First-principles data

* Sr2Sb2O5 in #62: DFT (r2SCAN) mean phonon frequency (Sr) 136 cm-1, mean phonon frequency (Sb) 169 cm-1, mean phonon frequency (O) 380 cm-1